Simulation summary

With r²SCAN + SOC, we obtain for SbAs₃Se₆ in P2₁/m (remark: The undoped crystal's own electrons and holes change the coefficient by 10 μV/K or more up to 10¹⁸ per cm³ at 600 K and up to 10¹⁹ at 900 K, and the second set's often at heavier doping and lower temperature too. Those values, of which some even have their sign reversed, hang on the gap, and on giving electrons and holes the same relaxation time. r2SCAN usually makes a gap too narrow. HSE06 gives these bands a gap of 0.91 eV) a Seebeck coefficient along the maximum-conductivity direction at zero doping and T = 300 K of -510 μV K⁻¹, a Seebeck coefficient along the maximum-conductivity direction at zero doping and T = 600 K of -302 μV K⁻¹, a Seebeck coefficient along the maximum-conductivity direction at zero doping and T = 900 K of -225 μV K⁻¹, an intrinsic thermopower along the second most conductive direction at 300 K of -393 μV K⁻¹, an intrinsic thermopower along the second most conductive direction at 600 K of -219 μV K⁻¹ and an intrinsic thermopower along the second most conductive direction at 900 K of -140 μV K⁻¹. With r²SCAN+rVV10, we obtain for Fm-3m NbN(100) on P4/nmm PrOI(001) (remark: this method failed a lab check: work of separation) a work per unit area to separate the interface into two free surfaces of 0.356 J m-2. Calculations on Cu₂MgSiSe₂S₂ in C2 with r2SCAN yield a maximum e33 over all directions of 0.21 C m⁻², a largest longitudinal piezoelectric modulus d of 2.6 pC/N, a max. shear d coefficient of 5.9 pC/N, an abs(dh) of 0.1 pC/N, a maximum longitudinal piezoelectric voltage coefficient of 33.8 mV m/N and a max. coupling kt² of 0.4 %. Calculations on Sr₂Al₂Si in C2/m with r2SCAN yield a bulk elastic modulus of 44 GPa. Calculations on a neutral boron vacancy defect in Ni₂Rh₄Sn₂B in I4/mmm (in the boron-rich limit) with r2SCAN yield a defect formation energy of 1.64 eV. With HSE06 + SOC, we obtain for valence-band holes in CuGaGeS₄ in I-4 a Seebeck coefficient at 300 K and a carrier concentration of 1e+18 cm⁻³ of 654 μV K⁻¹, a Seebeck coefficient at 300 K and a carrier concentration of 1e+19 cm⁻³ of 456 μV K⁻¹, a Seebeck coefficient at 300 K and a carrier concentration of 1e+20 cm⁻³ of 264 μV K⁻¹ and a Seebeck coefficient at 300 K and a carrier concentration of 1e+21 cm⁻³ of 102 μV K⁻¹. Calculations on beta-Sn in I41/amd with r2SCAN yield an interband contribution to ε2 at 0.5 eV of 22, an interband contribution to ε2 at 0.75 eV of 23, an interband contribution to ε2 at 1 eV of 41, an interband contribution to ε2 at 1.25 eV of 77, an interband contribution to ε2 at 1.5 eV of 46 and an interband contribution to ε2 at 2 eV of 26. With r2SCAN, we obtain for ScZr₂In in P4/mmm a spectral reflectance R(λ) at 450 nm of 50 %, a spectral reflectance R(λ) at 550 nm of 55 %, a spectral reflectance R(λ) at 633 nm of 66 % and a spectral reflectance R(λ) at 650 nm of 66 %. Calculations on a substitutionally disordered alloy of TiIr₀.₅Cu₀.₅Si in Pnma with r2SCAN yield an E_f of -0.82 eV atom⁻¹. With r2SCAN, we obtain for SrWMnP₂ in I-4m2 a Sr 4d PDOS at EF (states/eV/Sr atom) of 0.33, a W 5d PDOS at EF (states/eV/W atom) of 1.26, a Mn 3d PDOS at EF (states/eV/Mn atom) of 0.51 and a P 3p PDOS at EF (states/eV/P atom) of 0.17. With r2SCAN, we obtain for the (041) surface of Mn2Pt5Ga in Pbam a surface energy of 1.64 J m-2. With r²SCAN+rVV10 shifted to the HSE06 gap, we obtain for BaAu₂GeTe₂Se₂ in C2 a long-wavelength limit of the optical refractive index n∞ of 3.08, an ε_inf of 9.52, a n at 589 nm of 3.30, a long-wavelength Δn of 0.346, a birefringence at a wavelength of 589 nm of 0.372 and a threshold energy for direct absorption of 1 per micrometer of 0.85 eV. With r2SCAN, we obtain for BaSr₂PbO₅ in Immm an atomic volume of 17.1 Å³ per atom. With r2SCAN, we obtain for LaPdSbO₆ in P-31c a hull distance of 0.0 meV/atom, an E_coh per atom of 4.98 eV atom⁻¹, a mass per unit volume of 6.19 g/cc and a ΔEf with SOC of -1.906 eV atom⁻¹. Calculations on AgI (110) with an As (0001) overlayer with r²SCAN+rVV10 yield a shortest film–substrate distance of 2.59 Å and an interface dipole barrier of -0.753 eV. With HSE06 + SOC, we obtain for valence-band holes in La₃BiTe₃ in R-3 a Seebeck coefficient at 900 K and a carrier concentration of 1e+18 cm⁻³ of -51 μV K⁻¹, a Seebeck coefficient at 900 K and a carrier concentration of 1e+19 cm⁻³ of 192 μV K⁻¹, a Seebeck coefficient at 900 K and a carrier concentration of 1e+20 cm⁻³ of 240 μV K⁻¹ and a Seebeck coefficient at 900 K and a carrier concentration of 1e+21 cm⁻³ of 72 μV K⁻¹.